Computed values

Ho4NiRh3 [Pmmm]
functional: DFT (r2SCAN)
formation energy: -0.8 eV/atom

Ca3Ag4I10 [P-1]
functional: DFT (r2SCAN)
formation energy: -1.1 eV/atom

Zn2In3Ga9 [Immm]
functional: DFT (r2SCAN)
formation energy: 0.1 eV/atom

Ti3MnPd4 [P4/mmm]
functional: MS-PBEl
remark: doubtful: it includes the strain energy of another functional's geometry
formation energy: -0.6 eV/atom

MgS [F-43m]
functional: HSE06+D3
formation energy: -1.6 eV/atom
experimental value: MgS (Fm-3m): formation enthalpy -334 kJ/mol (293 K)

KSn2 [P63/mmc]
functional: DFT (r2SCAN)
formation energy: -0.2 eV/atom

CoV3W2Te12 [P3m1]
functional: DFT (r2SCAN)
formation energy: -0.2 eV/atom

Hf2IrZn [Fm-3m]
functional: DFT (r2SCAN)
formation energy: -0.6 eV/atom

CdGeCl6 [R-3]
functional: SevenNet-0+D3(BJ) (machine-learned potential)
formation energy: -1.0 eV/atom

KRb5Au2Br4 [C2/m]
functional: hybrid DFT (HSE06)
formation energy: -1.3 eV/atom

RbAg2AsSe4 [I222]
functional: r2SCAN+rVV10
formation energy: -0.4 eV/atom

MoCoPt2 [P21/m]
functional: DFT (r2SCAN)
formation energy: -0.2 eV/atom

MgInZr8Au2 [I4/mmm]
functional: DFT (PBEsol)
formation energy: -0.3 eV/atom

Sr2InO3Br [P4/nmm]
functional: r2SCAN+rVV10
formation energy: -2.5 eV/atom

Sc2TiCN2 [P-3m1]
functional: DFT (r2SCAN)
formation energy: -1.5 eV/atom

Fe3Ni2Pd6Si2 [I-43m]
functional: DFT (r2SCAN)
formation energy: -0.3 eV/atom

TiMo4Co3 [R-3m]
functional: DFT (r2SCAN)
formation energy: 0.0 eV/atom

Hf2Ta2Se2Te5S [Cm]
functional: r2SCAN+rVV10
formation energy: -0.9 eV/atom

LaTeO [Cmce]
functional: DFT (PBEsol)
formation energy: -2.4 eV/atom

BiGaO2 [P21/c]
functional: r2SCAN+rVV10
formation energy: -1.4 eV/atom

Bi6CdS8I4 [P-1]
functional: r2SCAN+rVV10
formation energy: -0.5 eV/atom

ScTaB2 [Amm2]
functional: hybrid DFT (HSE06)
remark: doubtful: it includes the strain energy of another functional's geometry
formation energy: -0.7 eV/atom

HfSi2O6 [C2/c]
functional: DFT (r2SCAN)
formation energy: -3.3 eV/atom

TlFeCl5 [P-1]
functional: r2SCAN+U+rVV10
formation energy: -1.0 eV/atom